Calculated properties

GFN1-xTB (tight binding) predicts that Sn2Ge5Si5 (P3m1) has a conventional cell volume of 294.4 Å³ and a number of formula units Z of 1.
r²SCAN predicts that ZnIn14Sn (P4/mmm) has a unit cell volume of 411.4 Å³, a number of atoms in the cell of 16 and a volume per atom of 25.71 Å³.